First-principles data

compound; symmetry; system; theory; remark; result
TaCo5Al4; P4/mmm; -; MACE-MPA-0 (machine-learned potential); -; "C44 106.7 GPa; Hill-averaged Poisson ratio 0.284; polycrystalline longitudinal sound velocity 6.366 km s⁻¹; transverse wave speed c_T in a polycrystalline solid 3.496 km s⁻¹; Θ_D (elastic) 504.8 K"
AgBiMo2O8; I-4m2; -; DFT (r2SCAN); "has imaginary modes; without LO-TO splitting"; highest-frequency Γ mode without LO–TO splitting 940 cm^-1
Ba4Nb3O10; I4/mmm; -; DFT (r2SCAN); -; "modulus of elasticity in shear 73.5 GPa; E-modulus 189 GPa; Poisson coefficient 0.29; mass density 6.54 g cm⁻³; inverse volume compressibility 149 GPa; universal anisotropy 0.28"
KNaNbCl6; P-31c; -; hybrid DFT (HSE06); -; computed bandgap 1.6 eV
LaAuAl5; P4/mmm; -; DFT (r2SCAN); -; "Fermi-level DOS projected onto La 5d orbitals (per eV per La atom) 0.33; Fermi-level DOS projected onto La 4f orbitals (per eV per La atom) 0.14; Fermi-level DOS projected onto Au 5d orbitals (per eV per Au atom) 0.071; Fermi-level DOS projected onto Al 3p orbitals (per eV per Al atom) 0.19"
CuV2O6 (copper metavanadate); Pbcn; -; DFT (r2SCAN); -; "mass density 3.71 g cm⁻³; ΔE vs. competing phases 9 meV/atom; crystal binding energy relative to isolated atoms 5.48 eV per atom"
V2MoO8; Cmm2; -; PBEsol+U; -; average electron effective mass 0.95 m0
Sr3Ag2Sn4; C2/m; -; DFT (r2SCAN); -; "EFG V_zz (Ag) 2.05 ×10²¹ V/m²; Ag-site field-gradient asymmetry parameter 0.19"
C14H32MgN10O16; P-1; -; hybrid DFT (HSE06); -; computed bandgap 3.3 eV
HfPt2B2; I4/mmm; -; DFT (r2SCAN); -; minimum optical phonon frequency ω_min at the Γ point (imaginary modes negative) 11.04 cm^-1
Ba2SiS4 (barium thiosilicate); P2_1/m; -; r2SCAN+rVV10; -; "Ba RMS displacement per axis at 0 K 0.042 Å; Si RMS displacement per axis at 0 K 0.049 Å; S RMS displacement per axis at 0 K 0.056 Å"
B2 PdAl; Pm-3m; -; vdW-DF3-opt2; -; "mean density of states in a window of roughly ±0.2 eV centred on E_F 0.316 states/eV per atom; ⟨v_F⟩ 10.01 10⁵ m/s"
BaPd; Cmcm; (001) surface plane, terminated by half a plane of BaPd over BaPd; DFT (r2SCAN); -; "outward shift δz of outer Ba atoms with respect to mid-slab -0.10 Å; outward shift δz of outer Pd atoms with respect to mid-slab -0.40 Å"
Li2SrZn2Ge2; R-3m; -; hybrid DFT (HSE06); -; computed bandgap 0.0 eV
RbReF6; R-3m; -; r2SCAN shifted to the HSE06 gap; -; "computed optical absorption onset relative to E_g 0.14 eV; energy at which direct absorption first reaches 10 per micrometre 6.28 eV; direct optical absorption coefficient α at λ = 589 nm 2.7 per μm; photovoltaic efficiency limit of a 0.5 μm film from direct optical transitions 6.1 %"
DySe2 (dysprosium diselenide); P4/nmm; -; r2SCAN+SOC; The undoped crystal's own electrons and holes change the coefficient by 10 μV/K or more up to 10²⁰ per cm³ at 300 K, up to 10²¹ at 600 K and up to 10²¹ at 900 K, and the second set's often at heavier doping and lower temperature too. Those values hang on the overlap, and on giving electrons and holes the same relaxation time. r2SCAN can close a real gap; "intrinsic thermopower at room temperature with a scattering rate proportional to the density of states 1 uV/K; intrinsic thermopower at 600 K with a scattering rate proportional to the density of states 4 uV/K; intrinsic thermopower at 900 K with a scattering rate proportional to the density of states 7 uV/K"
Ca2MgAg3Sn4; P-4m2; -; DFT (r2SCAN); -; "magnitude of the Mg quadrupole coupling constant 2.97 MHz; max. NQR freq. (Mg) 0.892 MHz"
Heusler ScPd2Ga; -; Sn at infinite dilution; DFT (r2SCAN); "it replaces Ga; with a chemical potential of -0.79 eV for the replaced atom"; solution enthalpy referenced to the pure solute element -0.75 eV
ScRu4Sn6; I-42m; -; DFT (r2SCAN); -; "optical reflectivity R at 450 nm 49 %; optical reflectivity R at 550 nm 45 %; optical reflectivity R at 633 nm 44 %; optical reflectivity R at 650 nm 43 %"
La2Ge3Si; Fmmm; -; DFT (r2SCAN); -; worst-axis ρ_0λ 29.8 ×10⁻¹⁶ Ω m²
Hf2ZrTiN4; P-6m2; -; PET-MAD-S 1.6 (machine-learned potential); -; "C44 150.1 GPa; Hill-averaged Poisson ratio 0.195; polycrystalline longitudinal sound velocity 6.766 km s⁻¹; transverse wave speed c_T in a polycrystalline solid 4.163 km s⁻¹; Θ_D (elastic) 612.3 K"
Na3Sr(BO3)2; P-3m1; -; DFT (r2SCAN); -; "CIE L* 18; color coordinate a* 13; CIELAB b* -7; C*_ab 15"
NbO(AsO4); P4/n; praseodymium incorporated on the niobium sublattice (Pr_Nb); hybrid DFT (HSE06); 4f levels left out; "(−2/−1) CTL above the VBM 1.76 eV; (−2/−1) CTL below the CBM 3.08 eV"
Ca2Ag3Zn4In; P-4m2; -; DFT (r2SCAN); -; "imaginary part of the interband dielectric function at 3 eV 4.6; imaginary part of the interband dielectric function at 5 eV 4.1"
TaMo2Fe9; R-3m; -; DFT (r2SCAN); -; "ω_p 2.71 eV; r.m.s. Fermi speed 2.12 ×10⁵ m/s; electrical resistivity times electron MFP 15.8 ×10⁻¹⁶ Ω m²; degree of transport spin polarisation 20 %"
Ag2Ga2TeSe3; C2; Si on Ga's site; DD-RSH-CAM; -; "(0/+1) CTL above the VBM 1.74 eV; (0/+1) CTL below the CBM 0.01 eV"
AgInAl4Te8; C2; (100) surface plane, terminated by Te (out of AlTe2) over AlTe (out of AlTe2) and Te, from the bulk band edges; hybrid DFT (HSE06); -; E_vac − E_CBM 4.5 eV
InGaS2; Pnma; -; r2SCAN+rVV10; -; atomic volume 23 A^3/atom
Sr2AlRhO6; Fm-3m; -; DFT (r2SCAN); -; "wavelength of the dip in reflectivity 490 nm; reflectivity at the dip 8 %"
Ba4CaTe5; I4/mmm; -; PBE0; -; atomic volume 42 A^3/atom
PtS (platinum monosulfide); P4_2/mmc; -; DFT (r2SCAN); without LO-TO splitting; highest-frequency Γ mode without LO–TO splitting 473 cm^-1
CsNa8B21O36; I-4; hydrogen at an interstitial site (H_i); hybrid DFT (HSE06); -; "(−1/+1) CTL above the VBM 3.94 eV; (−1/+1) CTL below the CBM 2.62 eV"